According to GGA-PBEsol, GaO (Immm) has a volume of the unit cell of 107.3 Å³ and a number of formula units Z of 4.
At the PET-OMat-S (machine-learned potential) level, NiIrGe (P4/nmm) shows a cell volume V (Z = 2) of 81.13 Å³.
According to MACE-MPA-0 (machine-learned potential), FeHf2N (R3m) has a unit cell volume (hexagonal axes) of 169.9 Å³, a number of atoms in the cell of 12 and a volume per atom of 14.16 Å³.
According to GGA-PBE, Cs2CuF6 (I4/mmm) has a unit cell volume (18 atoms) of 383.9 Å³ and a volume per atom of 21.33 Å³.
According to PET-OMat-S (machine-learned potential), NbPt3 (Pm-3m) has a unit cell volume of 64.04 Å³, a number of atoms in the cell of 4 and a volume per atom of 16.01 Å³.
At the HSE06+D3 level, Cl (Cmce) shows a cell volume V of 252.6 Å³ and a number of atoms in the cell of 8.
At the r2SCAN+SOC level, TiIrGeSi (P4mm) shows a unit cell volume of 57.72 Å³, a number of atoms in the cell of 4 and a volume per atom of 14.43 Å³.
At the r²SCAN level, Ni7Rh (Fm-3m) shows a volume of the conventional unit cell (Z = 4) of 354.2 Å³.
At the r²SCAN level, Co12LiMgP8 (P-6m2) shows a unit-cell volume (Z = 1) of 242.3 Å³ and a volume per atom of 11.02 Å³.
According to r2SCAN+rVV10, Ba2InSe5Y (Cmc2_1) has a unit cell volume (36 atoms) of 1070 Å³.
According to optB86b-vdW, Pb6S2TeSe3 (Amm2) has a unit cell volume of 699.4 Å³, a number of atoms in the cell of 24 and a volume per atom of 29.14 Å³.
At the DFT-LDA level, CdSTe3Zn3 (R3m) shows a unit-cell volume (hexagonal axes) of 634.4 Å³ and a number of formula units Z of 3.
At the r2SCAN+rVV10 level, SiTeTi (P4/nmm) shows a unit-cell volume (Z = 2) of 120.7 Å³.
According to r²SCAN, CeRhGa (Pnma) has a cell volume of 238.3 Å³, a number of atoms in the cell of 12 and a volume per atom of 19.86 Å³.
According to r²SCAN, Sr2AmO4 (Pbam) has a unit cell volume of 225.1 Å³, a number of atoms in the cell of 14 and a volume per atom of 16.08 Å³.
According to r²SCAN, La4PbPt3 (Pmm2) has a cell volume of 218.9 Å³, a number of atoms in the cell of 8 and a volume per atom of 27.37 Å³.
According to MACE-MPA-0 (machine-learned potential), ScZnInO4 (R3m) has a volume of the conventional unit cell (hexagonal axes) of 277.4 Å³, a number of formula units Z of 3 and a volume per atom of 13.21 Å³.
According to r²SCAN, LaLuO8Ta2 (C2) has a volume of the unit cell of 307.5 Å³ and a number of atoms in the cell of 24.
At the r²SCAN level, CdSr4Zn (Cmmm) shows a cell volume of 468.9 Å³ and a number of formula units Z of 2.
At the TPSS level, AuIn2Sn2 (I4mm) shows a volume of the conventional unit cell of 244.4 Å³ and a number of formula units Z of 2.
At the PET-OMAD-S (machine-learned potential) level, BaSrHf2O6 (P4/mmm) shows a cell volume V (10 atoms) of 140.3 Å³ and a volume per atom of 14.03 Å³.
At the HSEsol level, AgCl3Rb2 (Pnma) shows a unit-cell volume (Z = 4) of 715.4 Å³.
At the r²SCAN level, AuO (C2/c) shows a cell volume V of 256.3 Å³ and a number of formula units Z of 8.
At the r²SCAN level, TiPd3Si3 (C2/c) shows a cell volume V of 1635 Å³, a number of atoms in the cell of 112 and a volume per atom of 14.60 Å³.